Calculated properties

At the r2SCAN meta-GGA level, the (130) facet of calcium scandium oxide (CaSc<sub>2</sub>O<sub>4</sub>) [Cmcm, #63] shows a molecular CH<sub>4</sub> adsorption energy (DFT, r2SCAN) of -0.14 eV.